First-principles data

Ca6Si2O [P21/c], interstitial H / a hydrogen-like model (on r2SCAN's band mass) (remark: a hydrogen-like estimate) / defect's donor level by DD-RSH-CAM, below the conduction-band bottom 0.01 eV / defect's deepest level by DD-RSH-CAM, from the nearer band edge 0.01 eV
8H-CSi, silver at an interstitial site (Ag_i) / the study of a defect in DD-RSH-CAM (with r2SCAN's lattice and size correction) / defect's donor level by DD-RSH-CAM, below the conduction-band bottom 0.26 eV / defect's acceptor level by DD-RSH-CAM, above the valence-band top 2.63 eV / defect's deepest level by DD-RSH-CAM, from the nearer band edge 0.56 eV
CaGa2O4 [P21/c], Zn on Ga's site / the study of a defect in DD-RSH-CAM (with r2SCAN's lattice and size correction) / defect's donor level by DD-RSH-CAM, below the conduction-band bottom 4.51 eV / defect's acceptor level by DD-RSH-CAM, above the valence-band top 3.02 eV / defect's deepest level by DD-RSH-CAM, from the nearer band edge 3.02 eV